crystal	symmetry	system	theory	remark	result
AuCl	I4_1/amd, No. 141	S on the Cl site (S_Cl)	r2SCAN+rVV10 with HSE06 band edges	-	acceptor ionization energy (0/-) 1.07 eV; acceptor level (0/-) below Ec 1.08 eV
alpha-quartz-type GaAsO4	P3_121, No. 152	native As interstitial (As_i)	DFT-HSE06	further charges may be stable	triple donor level (3+/2+) above Ev 3.02 eV; triple donor level (3+/2+) below Ec 2.39 eV; double donor level (2+/+) above Ev 3.30 eV; double donor level (2+/+) below Ec 2.11 eV; donor level (+/0) above Ev 5.25 eV; donor ionization energy (+/0) 0.16 eV
GeNb2Te4	P21/c	F on Te's site, site 4e at 0.44 0.24 0.12	r2SCAN+rVV10 with HSE06 band edges	-	acceptor ionization energy (0/-) 0.12 eV; acceptor level (0/-) below Ec 0.12 eV
m-HfO2	-	S–S complex (S_O–S_O)	PBE0	a level of S_O–S_O may be missing	transition level (4+/2+) above Ev 1.90 eV; transition level (2+/0) above Ev 2.84 eV; acceptor ionization energy (0/-) 5.90 eV
Ba2Sn3O8	C2/m	Ba vacancy	r2SCAN with HSE06 band edges	-	triple donor level (3+/2+) above Ev 0.76 eV; triple donor level (3+/2+) below Ec 3.10 eV; double donor level (2+/+) above Ev 0.79 eV; double donor level (2+/+) below Ec 3.08 eV; double acceptor level (-/2-) above Ev 1.77 eV; double acceptor level (-/2-) below Ec 2.09 eV
β-Ga2O3	C2/m	Si on Ga's site next to interstitial H	DFT-HSE06	-	transition level (2+/0) above Ev 3.99 eV; transition level (2+/0) below Ec 0.19 eV
HfZrO4	Pc, No. 7	Ti–Al complex (Ti_Hf–Al_Zr), alloy in an ordered configuration	PBE0	the host may rearrange around Al_Zr–Ti_Hf(+1); the host may rearrange around Al_Zr–Ti_Hf(+2)	double donor level (2+/+) above Ev 0.82 eV
CdIn4As4S	R3m, No. 160	Sn on the In site (Sn_In), on the 3a site, fractional coordinates 0, 0, 0.6	DFT-HSE06	-	donor level (+/0) above Ev 0.47 eV; donor ionization energy (+/0) 0.00 eV
chalcopyrite InGaP2	I-42d	Mn on Ga's site	DFT-HSE06	-	acceptor ionization energy (0/-) 0.43 eV; acceptor level (0/-) below Ec 1.53 eV
Ca2GeO4	Pnma	interstitial Ge	DFT-HSE06	further charges may be stable	transition level (4+/2+) above Ev 1.89 eV; transition level (4+/2+) below Ec 3.60 eV; double donor level (2+/+) above Ev 3.43 eV; double donor level (2+/+) below Ec 2.06 eV; donor level (+/0) above Ev 3.89 eV; donor ionization energy (+/0) 1.60 eV
YVO4	I41/amd	Cl on O's site	DFT-HSE06	further charges may be stable	donor level (+/0) above Ev 2.90 eV; donor ionization energy (+/0) 1.67 eV
tetragonal rutile SnO2	-	Ti in an interstitial position (Ti_i)	DFT-HSE06	-	transition level (4+/3+) above Ev 1.82 eV; transition level (4+/3+) below Ec 1.02 eV